Within r2SCAN, In2 Sn1 Zn1 (P4/mmm) is found to have a states at the Fermi level per eV per atom of its element (Zn 3d) of 0.007, a states at the Fermi level per eV per atom of its element (In 5s) of 0.14, a states at the Fermi level per eV per atom of its element (In 5p) of 0.26, a states at the Fermi level per eV per atom of its element (Sn 5s) of 0.079 and a states at the Fermi level per eV per atom of its element (Sn 5p) of 0.49.
Within r2SCAN+rVV10, the (001) surface of Pb3SnTe4 (P4/mmm) (ending in PbTe over PbTe and PbTe, from the bulk band edges) is found to have a surface ionization energy of 4.2 eV.